Computed values

crystal; space group; case; method; frequency of the lowest Γ-point optical mode (negative values denote imaginary frequencies) [cm-1]
rhombohedral Al2In2N7Sc3; R-3m; +1% (0001) biaxial strain; PBEsol; 73.13